{"compound": "monoclinic KH2F3", "space_group": "C2/c, no. 15", "method": "DFT-r2SCAN", "theoretical E_g [eV]": 8.20}